We ran r2SCAN on Y₂NiIrSi₄ (Amm2) and found that its unit cell volume is 272.3 Å³, its number of formula units Z is 2 and its volume per atom is 17.02 Å³.

When titanium nitride fluoride (F4̄3m) is calculated with vdW-DF-C09, the unit cell volume (Z = 4) is 116.8 Å³.

We ran PET-OMat-S (machine-learned potential) on GeSn2 (I-4m2) and found that its unit cell volume (Z = 4) is 387.1 Å³.

We ran MACE-MPA-0 (machine-learned potential) on nickel selenide (Cmcm) and found that its unit cell volume (8 atoms) is 124.7 Å³ and its volume per atom is 15.59 Å³.

We ran PBEsol on MgCuIn4S8 (F-43m) and found that its unit cell volume (Z = 4) is 1194 Å³.

We ran r2SCAN on V₃Ta₂NbC₆ (P4mm) and found that its unit cell volume is 122.5 Å³, its number of formula units Z is 1 and its volume per atom is 10.21 Å³.

When BaSnO3 (C2/m) is calculated with rigid-ion Morse (force field) (remark: doubtful: it relaxed to a cell whose proportions differ from the given one's by over 8%), the unit cell volume (20 atoms) is 331.6 Å³ and the volume per atom is 16.58 Å³.

When SrPa2O6 (P4/mmm) is calculated with r2SCAN, the unit cell volume (Z = 1) is 159.4 Å³.

When Au₆Ag₅Ge (Immm) is calculated with PET-OMat-S (machine-learned potential), the unit cell volume is 430.0 Å³ and the number of formula units Z is 2.

We ran PBE on double perovskite Ba₂GdSbO₆ and found that its unit cell volume (40 atoms) is 631.4 Å³ and its volume per atom is 15.78 Å³.

We ran LDA on Ni₂AgSb (P4/mmm) and found that its unit cell volume is 56.20 Å³ and its number of formula units Z is 1.

When YbRe₂O₈ (P3̄m1) is calculated with r2SCAN+rVV10, the unit cell volume (11 atoms) is 165.8 Å³.

When Ti4AuInC2 (P-6m2) is calculated with HISS, the unit cell volume (8 atoms) is 113.0 Å³.

When Ca₂Pd₃ (Cmce) is calculated with PET-OMat-S (machine-learned potential), the unit cell volume (20 atoms) is 434.1 Å³.

We ran r2SCAN on HfIrCoIn (Imm2) and found that its unit cell volume is 130.3 Å³ and its number of formula units Z is 2.

We ran PBE on Heusler LiAg₂Sn and found that its unit cell volume is 298.5 Å³ and its number of formula units Z is 4.

When MgAg₈Ga₂ (C2/m) is calculated with r2SCAN, the unit cell volume (22 atoms) is 375.3 Å³ and the volume per atom is 17.06 Å³.

When B2 TiCo (Pm3̄m) is calculated with PET-OMat-S (machine-learned potential), the unit cell volume is 26.53 Å³ and the number of formula units Z is 1.

When magnesium indium oxide (I4/mmm) is calculated with PBEsol, the unit cell volume (14 atoms) is 161.4 Å³.

When In₂Ga₃AlP₆ (P4̄m2) is calculated with r2SCAN, the unit cell volume is 264.6 Å³ and the number of atoms in the cell is 12.

We ran r2SCAN on scheelite thorium germanate and found that its unit cell volume (Z = 4) is 307.2 Å³.

We ran rev-vdW-DF2 on potassium silicide (P3m1) and found that its unit cell volume is 133.8 Å³, its number of formula units Z is 2 and its volume per atom is 33.46 Å³.

We ran optPBE-vdW on dihafnium nitride (R3̄m) and found that its unit cell volume (hexagonal axes, 9 atoms) is 141.1 Å³ and its volume per atom is 15.68 Å³.

When Na₄Mg₃Sb₂O₁₀ (P1) is calculated with r2SCAN, the unit cell volume is 221.2 Å³ and the number of formula units Z is 1.

We ran MACE-MPA-0 (machine-learned potential) on Ba2AsNbO6 (P4/mmm) and found that its unit cell volume is 146.9 Å³, its number of formula units Z is 1 and its volume per atom is 14.69 Å³.

When Lu₄NO₃ (Pm3̄m) is calculated with r2SCAN+rVV10, the unit cell volume (8 atoms) is 102.6 Å³ and the volume per atom is 12.83 Å³.

When Y2Cu2O5 (Pna21) is calculated with r2SCAN+U+rVV10, the unit cell volume (36 atoms) is 466.9 Å³.

We ran vdW-DF3-opt2 on Ca₄Pt (Pm3̄m) and found that its unit cell volume (5 atoms) is 176.1 Å³.

When CdZn₄Te₅ (P3m1) is calculated with LDA, the unit cell volume is 570.6 Å³ and the number of formula units Z is 2.

When SrSnP₂O₈ (C2/m) is calculated with r2SCAN+D3(BJ)-ATM, the unit cell volume (24 atoms) is 315.7 Å³.

We ran HSE06 on Pt₄NiCo₅ (Cmmm) and found that its unit cell volume (Z = 2) is 273.5 Å³.

We ran r2SCAN on HfPtGe (Pnma) and found that its unit cell volume (12 atoms) is 201.5 Å³ and its volume per atom is 16.79 Å³.